DFT results

Crystal	Space group	Theory	(ρλ)_max (worst transport axis) [×10⁻¹⁶ Ω m²]
CaCu₂Zn₂	I4/mmm	DFT-r2SCAN	17.6